| formula | space group | functional | largest longitudinal e [C/m²] | largest longitudinal d [pC/N] | largest shear d [pC/N] | size of hydrostatic d [pC/N] | largest longitudinal g [mV m/N] | largest thickness coupling k2 [%] |
|---|---|---|---|---|---|---|---|---|
| CuAlP2S6 | R3 | r2SCAN+rVV10 and r2SCAN | 0.19 | 4.0 | 7.8 | 2.2 | 66.4 | 0.7 |